Calculations on BaCoRhAs2 in I-4m2 with r²SCAN + spin-orbit coupling yield a μ<sub>orb</sub> of Co (spins ∥ [110]) of 0.065 μ_B and a μ<sub>orb</sub> of Co (spins ∥ [1 −1 0]) of 0.062 μ_B.
With r²SCAN + spin-orbit coupling, we obtain for monoclinic FeIrAs<sub>4</sub> in P2/m an Ir orbital moment for magnetization along the b axis of 0.006 μ_B.
Calculations on tetragonal FeRh<sub>2</sub>Cu in P4/mmm with r²SCAN + spin-orbit coupling yield an orbital moment of Cu for c-axis magnetisation of 0.004 μ_B.
Calculations on tetragonal TiVFeRu in P4mm with r²SCAN + spin-orbit coupling yield an orbital moment of V for c-axis magnetisation of -0.009 μ_B and a m<sub>L</sub>(V) with spins along the a direction of -0.013 μ_B.
Calculations on rhombohedral Fe<sub>6</sub>CoGe in R-3m with r²SCAN + spin-orbit coupling yield an orbital moment of Co for c-axis magnetisation of 0.065 μ_B and a m<sub>L</sub>(Co) with spins along the a direction of 0.066 μ_B.
Calculations on tetragonal Fe<sub>3</sub>Co<sub>4</sub>Pt in P4/mmm with r²SCAN + spin-orbit coupling yield an orbital moment of Pt for c-axis magnetisation of 0.117 μ_B and a m<sub>L</sub>(Pt) with spins along the a direction of 0.141 μ_B.
With r²SCAN + spin-orbit coupling, we obtain for cubic TiCoPdSn in F-43m a μ<sub>orb</sub> of Co (spins ∥ [1 −1 1]) of 0.054 μ_B and a μ<sub>orb</sub> of Co (spins ∥ [110]) of 0.057 μ_B.
Calculations on orthorhombic Fe<sub>3</sub>NiP<sub>2</sub> in Pmc2<sub>1</sub> with r²SCAN + spin-orbit coupling yield an orbital moment of Ni for c-axis magnetisation of 0.012 μ_B and a Ni orbital moment for magnetization along the b axis of 0.013 μ_B.
With r²SCAN + spin-orbit coupling, we obtain for tetragonal W<sub>4</sub>Mn in I4/m an orbital moment of Mn for c-axis magnetisation of 0.078 μ_B and a m<sub>L</sub>(Mn) with spins along the a direction of 0.093 μ_B.
Calculations on rhombohedral CoNiCu<sub>2</sub> in R3m with r²SCAN + spin-orbit coupling yield an orbital moment of Co for c-axis magnetisation of 0.073 μ_B, an orbital moment of Ni for c-axis magnetisation of 0.045 μ_B, a m<sub>L</sub>(Co) with spins along the a direction of 0.075 μ_B and a m<sub>L</sub>(Ni) with spins along the a direction of 0.039 μ_B.
Calculations on tetragonal CoPd<sub>7</sub> in I4/mmm with r²SCAN + spin-orbit coupling yield an orbital moment of Co for c-axis magnetisation of 0.092 μ_B and a m<sub>L</sub>(Co) with spins along the a direction of 0.084 μ_B.
With r²SCAN + spin-orbit coupling, we obtain for Hf3Fe2Co7 in R-3m an orbital moment of Fe for c-axis magnetisation of 0.071 μ_B.